Simulation summary

| compound | space group | functional | volume [Å³ per atom] |
|---|---|---|---|
| GdOH | R-3m | GGA-PBEsol | 12.9 |
| ordered Sc3SiSe1.5S0.5 | C2/m | r²SCAN | 20.1 |
| B5N4P | I-4 | GGA-PBEsol | 6.9 |
| Y2Mn2C3 | C2/m | r²SCAN | 13.4 |